YNi2Al2 (I4/mmm); r2SCAN meta-GGA; volume of the unit cell: 161.4 Å³; number of atoms in the cell: 10; volume per atom: 16.14 Å³